First-principles data

Q: What does r2SCAN+rVV10 give for Sr4AsPCl2 (P2/m)?
A: The electron density of states mass is 1.0 m_e, the effective density of conduction states at 300 K is 2.7e+19 per cm³, the distance to the next conduction band is 0.00 eV, the hole mass is 2.1 m_e, the hole density of states mass is 3.0 m_e and the effective density of valence states at 300 K is 1.3e+20 per cm³.

Q: What does r2SCAN+rVV10 give for Rb2Sc2NpTe6 (C2/m)?
A: The electron density of states mass is 5.1 m_e, the effective density of conduction states at 300 K is 2.9e+20 per cm³, the distance to the next conduction band of its spin is 0.01 eV, the hole mass is 1.0 m_e, the hole density of states mass is 2.1 m_e and the effective density of valence states at 300 K is 7.7e+19 per cm³.

Q: What does r2SCAN give for Cu2SiS3 (Imm2)?
A: The electron density of states mass is 1.1 m_e, the effective density of conduction states at 300 K is 2.9e+19 per cm³, the distance to the next conduction band is 1.98 eV, the hole mass is 0.95 m_e, the hole density of states mass is 2.4 m_e and the effective density of valence states at 300 K is 9.3e+19 per cm³.

Task: estimate the r2SCAN+rVV10 result for AgSeS2O8 (C2/m).
Answer: electron density of states mass 8.3 m_e, effective density of conduction states at 300 K 6e+20 per cm³, distance to the next conduction band of its spin 1.96 eV, hole mass 2.6 m_e, hole density of states mass 4.2 m_e and effective density of valence states at 300 K 2.1e+20 per cm³